Computed values

Sb4Te3Se3 (space group Cm) by HSE06 + spin-orbit coupling -> Seebeck coefficient S (undoped, DOS scattering, 300 K) 12 μV/K, Seebeck coefficient S (undoped, DOS scattering, 600 K) 3 μV/K, Seebeck coefficient S (undoped, DOS scattering, 900 K) -8 μV/K
Sr4SbAsO (space group I4mm), at 600 K by r2SCAN+rVV10 -> intragrain lattice thermal conductivity along a for a grain size of 100 nm 0.99 W/m-K, single-grain lattice thermal conductivity κ_l (b axis, 100 nm grain) 0.99 W/m-K, κ_L along c in a single 100 nm grain 0.63 W/m-K
LaAg3F6 (space group P21/c) by HSE06 hybrid DFT -> calculated lowest direct bandgap 3.19 eV, calculated band gap with SOC 3.08 eV
GaAgSrN (space group P4/nmm) by PET-MAD-S 1.6 (machine-learned potential) -> Voigt–Reuss–Hill shear modulus 34.81 GPa, Young's modulus E in the Hill approximation 89.83 GPa, C11 96.69 GPa, C12 53.14 GPa, C13 53.38 GPa, C33 137.0 GPa
La2NiMnO6 (space group Fm-3m) by r2SCAN+U -> V_zz at the La nucleus 0.00 ×10²¹ V/m², V_zz at the Ni nucleus 0.00 ×10²¹ V/m², V_zz at the Mn nucleus 0.00 ×10²¹ V/m², V_zz at the O nucleus 6.40 ×10²¹ V/m², η_Q(O) 0.00, O quadrupolar coupling magnitude 3.96 MHz
Sn2RhLa (100) (space group Cmcm), Sn2RhLa-terminated, with Sn2RhLa beneath by r2SCAN meta-GGA -> direction-averaged surface stress (tensile positive) 1.3 N/m
ZnRbBP2O8 (space group P-1), at 300 K by r2SCAN meta-GGA -> frequency ω at which the normalized cumulative κ_L of 100 nm grains reaches 50% 51 cm^-1, frequency ω at which the normalized cumulative κ_L of 100 nm grains reaches 90% 511 cm^-1
Mg4SSe3 (space group Pmmm) by DFT (PBEsol) -> min. optical phonon freq. at Γ (imag. as negative) 79.59 cm^-1
CrNa3F6 (space group P2_1/c) by r2SCAN+U -> average chromium spin moment with its induced spin polarisation included 3 Bohr magnetons
Rh5La2C3 (space group P4/mbm) by r2SCAN meta-GGA -> density of states at the Fermi level 0.59 per eV per atom
TiSe2 (space group Pbcn), -2.4% biaxial strain in the (001) plane by GFN1-xTB (tight binding) (remark: doubtful: it relaxed to a cell whose proportions differ from the given one's by over 8%) -> D(E) averaged from about 0.4 eV below to about 0.4 eV above E_F 1.728 states/eV per atom, ΔE vs. the undeformed cell 11.11 meV/atom, avg. in-plane stress (+ = tension) -3.311 GPa
Al2PtNi2CoMn2 (space group P-4m2) by r2SCAN + spin-orbit coupling -> m_L(Co) with spins along the c direction 0.036 Bohr magnetons, orbital magnetic moment of cobalt with spins along the a axis 0.039 Bohr magnetons
CdAs2 (space group Pna2_1) by r2SCAN+rVV10 -> atomic volume 27.1 Å³/atom
Pt7MnCa2P3 (space group I-4m2) by r2SCAN meta-GGA -> Mn quadrupolar coupling magnitude 1.99 MHz, highest-frequency Mn NQR line 0.598 MHz
ZnMgNI (space group Pnma), at 300 K by r2SCAN meta-GGA -> median free path of the heat carriers 12 nm, median speed of heat-carrying phonons 2.0 km/s, median phonon lifetime (heat-carrying modes) 8.2 ps
NaLiCuF6 (space group P-31m) by PBEsol+DMFT -> calculated band gap E_g 0.00 eV
Sc5Ru4Au (space group P4/mmm) by r2SCAN meta-GGA -> interband contribution to ε_2 at 0.5 eV 67, interband contribution to ε_2 at 0.75 eV 32, interband contribution to ε_2 at 1 eV 26, interband contribution to ε_2 at 1.25 eV 15, interband contribution to ε_2 at 1.5 eV 11, interband contribution to ε_2 at 2 eV 11
RuSrO3 (space group P2_1/m) by DFT (PBEsol) -> calculated lowest direct band-gap energy E_dir 0.733 eV
CrRb2O4 (001) (space group Pnma), Rb-terminated, with 2 O beneath by r2SCAN meta-GGA -> calculated band gap energy at the crystal face 3.42 eV
MnF5 (space group Pnma), (110) surface, ending in 2 F over 3 F by r2SCAN+rVV10 (remark: The electron affinity lies outside the usual range, so it may be wrong) -> surface energy γ 0.30 J m⁻²
Fm-3m KI(110) on P2/c ZnWO4(010) by r2SCAN+rVV10 with HSE06 band edges -> valence-band offset (KI minus ZnWO4) 1.31 eV, conduction-band offset (KI minus ZnWO4) 1.68 eV
Zn2Ni9Ge (space group P4/mmm) by r2SCAN meta-GGA -> volume magnetization μ_0M 0.30 T, spin polarisation at the Fermi level -61 %
AuRu6Nb5 (space group Immm) by r2SCAN meta-GGA -> CIELAB lightness 82, a* value -1, CIE 1976 b* coordinate 1, CIELAB chroma 1
rock salt ScSe (111), terminated by a half-occupied layer of Sc, with Se beneath by r2SCAN meta-GGA -> electron work function 3.08 eV